{"formula": "La₂ScAlO₆", "sg": "Fm-3m, No. 225", "xc": "MACE-MPA-0 (machine-learned potential)", "conventional cell volume [Å³]": 485.2, "number of atoms in the cell": 40}
{"formula": "InAl2N3", "sg": "Cc", "xc": "PBEsol", "unit cell volume [Å³]": 286.1, "number of atoms in the cell": 24}
{"formula": "K₂Ca₉Ni₆Ru₁₈P₂₄", "sg": "C222, No. 21", "xc": "r2SCAN", "volume of the conventional unit cell [Å³]": 2001, "number of atoms in the cell": 118, "volume per atom [Å³]": 16.96}
{"formula": "NaH₂PO₂", "sg": "C2/m, No. 12", "xc": "r²SCAN+rVV10", "unit cell volume [Å³]": 337.7, "number of atoms in the cell": 24}
{"formula": "NiFe", "sg": "R-3m, No. 166", "xc": "EAM (force field)", "unit cell volume (hexagonal axes, 6 atoms) [Å³]": 63.69}
{"formula": "La₃Cu₄Ga₂", "sg": "C2/m, No. 12", "xc": "r2SCAN", "unit cell volume (18 atoms) [Å³]": 380.0}
{"formula": "Au₃C", "sg": "R-3m, No. 166", "xc": "MS-B86bl", "cell volume (hexagonal axes, 12 atoms) [Å³]": 228.2, "volume per atom [Å³]": 19.02}
{"formula": "CoPtGa₈", "sg": "Cmmm, No. 65", "xc": "PBEsol", "unit-cell volume (Z = 2) [Å³]": 351.6}